Computed values

Within r2SCAN, Ca1 Se8 Ti4 [R$\bar{3}$m] is found to have a C11 of 105 GPa, a C12 of 22.7 GPa, a C13 of 18.4 GPa, a C33 of 45.5 GPa, a C44 of 18.7 GPa and a C14 of -8.4 GPa. Sr1 Y1 Zn4 [P6/mmm] was studied in r2SCAN, where its Re(ε) at 633 nm equals -4.3 and its imaginary part of the dielectric constant at a wavelength of 633 nm equals 13. Within r2SCAN, the (0 0 1) facet of Ge2 Ir4 Pb1 Si2 Sr1 [P4/mmm] is found to have an E$_{surf}$ of 0.33 J/m^2. Mg2 O4 Ti1 [C2] was studied in r2SCAN, where its distance between the nearest titanium and oxygen atoms equals 1.88 Å and its distance between the nearest magnesium and oxygen atoms equals 1.96 Å.